Computed values

r²SCAN run on Sc2LaNS2 [P-3m1, no. 164] finished: lowest zone-center optical phonon frequency (negative if imaginary) = 104.2 1/cm
r²SCAN run on AlInPSb [P2221, no. 17] finished: lowest zone-center optical phonon frequency (negative if imaginary) = 53.01 1/cm
SevenNet-l3i5 (machine-learned potential) run on Ga3Co2Mg2 [C2/m, no. 12] finished: lowest zone-center optical phonon frequency (negative if imaginary) = 82.99 1/cm
r2SCAN+D3(BJ) run on SnPd5Se2 [I4/mmm, no. 139] finished: lowest zone-center optical phonon frequency (negative if imaginary) = 67.00 1/cm
BLYP+D3(BJ) run on cubic perovskite YbCsCl3 [Pm-3m, no. 221] finished: lowest zone-center optical phonon frequency (negative if imaginary) = 48.12 1/cm, birefringence Δn (ne − no) = 0.000
MACE-MPA-0 (machine-learned potential) run on PdNiAs [P-62m] finished: lowest zone-center optical phonon frequency (negative if imaginary) = 67.68 1/cm
PET-OMAD-S (machine-learned potential) run on W2TaB6 [R-3m, no. 166], -0.5% uniaxial strain along [11-20] finished: lowest zone-center optical phonon frequency (negative if imaginary) = 95.42 1/cm
r²SCAN run on Sc8Zr2ZnHg [I4/mmm], -2% uniaxial strain along [110] finished: lowest zone-center optical phonon frequency (negative if imaginary) = 60.85 1/cm
PBEsol run on KNaLi2Se2 [P4mm] finished: lowest zone-center optical phonon frequency (negative if imaginary) = 91.84 1/cm, average ε∞ = 4.391, direction-averaged n(0) = 2.095, birefringence Δn (ne − no) = -0.034
PBEsol run on Al5CoLa [P4/mmm, no. 123] finished: lowest zone-center optical phonon frequency (negative if imaginary) = 141.6 1/cm
MACE-MPA-0 (machine-learned potential) run on chalcopyrite AGSe, at 3 GPa finished: lowest zone-center optical phonon frequency (negative if imaginary) = 14.67 1/cm
rVV10 run on HfTi2S5Se [P3m1] finished: lowest zone-center optical phonon frequency (negative if imaginary) = 23.11 1/cm
PBEsol run on Li5YF8 [I-4m2, no. 119], on the lattice of LaLi5F8 finished: lowest zone-center optical phonon frequency (negative if imaginary) = -74.86 1/cm
HSE06 run on PbTa2 [I4/mmm, no. 139], -1.2% biaxial strain in the (110) plane finished: lowest zone-center optical phonon frequency (negative if imaginary) = 122.0 1/cm
r2SCAN+D3(BJ) run on MoO2 (molybdenum dioxide) [R3m, no. 160] finished: lowest zone-center optical phonon frequency (negative if imaginary) = 480.5 1/cm
PBEsol run on SnHfSi2O8 [C2/m] finished: lowest zone-center optical phonon frequency (negative if imaginary) = 90.41 1/cm, average ε∞ = 4.256, average κL at 300 K = 13.24 W/mK, direction-averaged lattice contribution to the thermal conductivity at 300 K with every element isotopically pure = 13.41 W/mK, direction-averaged n(0) = 2.063